Q: What does HSE12s give for RhVAs in Pnma (remark: other calculations of this phase find no net moment)?
A: The total magnetic moment is 2.55 μB per formula unit.

Task: estimate the hybrid DFT (HSE06) result for CaFeO2 in P4/mmm (remark: other calculations of this phase find no net moment).
Answer: total magnetic moment 4.0 μB per formula unit

Q: What does DFT (PBE) give for TlCs2I3 in P-3m1?
A: The total magnetic moment is 0.00 μB per formula unit.

Q: What does DFT (r2SCAN) give for Cr4MoV5 in P4/mmm?
A: The total magnetic moment is 0.00 μB per formula unit.

Task: estimate the r²SCAN+rVV10 result for InP.
Answer: total magnetic moment 0.00 μB per formula unit

Task: estimate the r²SCAN+rVV10 result for TiCoBi in F-43m.
Answer: total magnetic moment 0.00 μB per formula unit

Q: What does hybrid DFT (HSE06) give for FeB in Cmcm?
A: The total magnetic moment is 2.64 μB per formula unit.

Task: estimate the r²SCAN+rVV10 result for CdSiP2 chalcopyrite.
Answer: total magnetic moment 0.00 μB per formula unit

Task: estimate the DFT (r2SCAN) result for ZnIr2B2 in I4/mmm.
Answer: total magnetic moment 0.00 μB per formula unit

Task: estimate the DFT (r2SCAN) result for AlSc in Pm-3m (remark: the magnetic order is undecided).
Answer: total magnetic moment 0.09 μB per formula unit

Task: estimate the DFT (r2SCAN) result for Zn3Cs2N2S in C2.
Answer: total magnetic moment 0.00 μB per formula unit

Q: What does DFT (PBE) give for MnNbI6 in P-31m?
A: The total magnetic moment is 4.00 μB per formula unit.